Computed values

Crystal, Theory, Remark, Work of separation [J/m²]
stack of two Mg₂Tl₂Se₅ monolayers, r2SCAN+rVV10, this method failed a lab check: work of separation, 0.280